Calculated properties

* Cu2AuTe6 (P-31m): PET-OMat-S (machine-learned potential) unit cell volume (Z = 1) 223.0 Å³
* BaNCSCl (P21/m): PBEsol cell volume (Z = 2) 226.3 Å³
* CdZn2O3 (Cc): SevenNet-0 (machine-learned potential) cell volume (24 atoms) 331.2 Å³
* ZnCa2SiTe (P63/mmc): HSE06 cell volume 255.4 Å³, number of formula units Z 2
* NpSi2 (C2/c): PBEsol cell volume V 211.3 Å³, number of atoms in the cell 12, volume per atom 17.61 Å³
* Zn2PBr (I-42d): HSE06 conventional cell volume 384.3 Å³, number of formula units Z 4
* W2TaHfSi2 (Fmm2): r2SCAN cell volume V (Z = 4) 374.7 Å³
* Zn2HgPbTe4 (P3m1): BEEF-vdW unit cell volume 292.2 Å³, number of formula units Z 1, volume per atom 36.52 Å³
* MgCdTe2 (P3m1): SevenNet-0 (machine-learned potential) volume of the conventional unit cell 141.6 Å³, number of formula units Z 1
* SnFe2BaO6 (P4/mmm): PBEsol volume of the unit cell (Z = 1) 112.3 Å³
* Al3Mo2Mn (Cmmm): PBEsol (remark: not the ground state) cell volume V (Z = 2) 170.6 Å³, volume per atom 14.22 Å³
* Al3Sn3Zr2 (P-4m2): PET-OMAD-S (machine-learned potential) unit-cell volume (8 atoms) 159.3 Å³